{"formula": "Cd1 Hg1 S1 Se1", "sg": "Pmm2, orthorhombic", "xc": "Stillinger-Weber (force field)", "conventional cell volume [Å³]": 105.6, "number of formula units Z": 1}
{"formula": "As1 La1 Pd1", "sg": "P-6m2, hexagonal", "xc": "r2SCAN", "volume of the conventional unit cell (Z = 1) [Å³]": 67.56}
{"formula": "Cr1 Fe3 O16 V4", "sg": "P2/m, monoclinic", "xc": "r²SCAN+U", "unit-cell volume (24 atoms) [Å³]": 283.9}
{"formula": "Au2 In1 Ti1", "sg": "Fm-3m, cubic", "xc": "r2SCAN", "unit cell volume (16 atoms) [Å³]": 288.7, "volume per atom [Å³]": 18.04}
{"formula": "pyrochlore Y2Hf2O7", "sg": "Fd-3m, cubic", "xc": "SevenNet-l3i5 (machine-learned potential)", "unit cell volume (Z = 8) [Å³]": 1166}
{"formula": "Ge2 V1", "sg": "I4/mmm, tetragonal", "xc": "optB88-vdW", "cell volume [Å³]": 92.73, "number of formula units Z": 2}
{"formula": "CdZnSe2", "sg": "P3m1", "xc": "Stillinger-Weber (force field)", "cell volume V [Å³]": 100.3, "number of formula units Z": 1}
{"formula": "ordered Hg0.5Mg0.5Se", "sg": "I-42d, tetragonal", "xc": "r2SCAN", "unit cell volume [Å³]": 447.1, "number of atoms in the cell": 16}
{"formula": "Nb4CuNiAl6", "sg": "P2/m", "xc": "PBEsol", "volume of the conventional unit cell [Å³]": 177.2, "number of atoms in the cell": 12}
{"formula": "C2 Co2 Cr3 Fe1 Y2", "sg": "Fmmm, orthorhombic", "xc": "HSE06", "remark": "not the ground state; doubtful: the cell isn't fully relaxed", "unit cell volume (Z = 4) [Å³]": 559.1}
{"formula": "In1 P2 Rb2 S7", "sg": "C2/m, monoclinic", "xc": "r²SCAN+rVV10", "unit cell volume (Z = 4) [Å³]": 1284, "volume per atom [Å³]": 26.74}
{"formula": "TaVS5", "sg": "I4mm", "xc": "PET-OMat-S (machine-learned potential)", "cell volume V [Å³]": 450.1, "number of formula units Z": 2}
{"formula": "Ti3MoIr2", "sg": "Cmmm", "xc": "r²SCAN+rVV10+SOC", "conventional cell volume [Å³]": 178.0, "number of formula units Z": 2}
{"formula": "In2 O2 Sn1 Ti5", "sg": "I4/mmm, tetragonal", "xc": "PBEsol", "unit-cell volume [Å³]": 312.3, "number of atoms in the cell": 20, "volume per atom [Å³]": 15.61}
{"formula": "Ba2 Lu1 O6 U1", "sg": "Fm-3m, cubic", "xc": "PBE", "unit-cell volume [Å³]": 664.0, "number of atoms in the cell": 40, "volume per atom [Å³]": 16.60}
{"formula": "AuCu3-type YSn3", "xc": "PBEsol", "unit cell volume [Å³]": 100.2, "number of formula units Z": 1}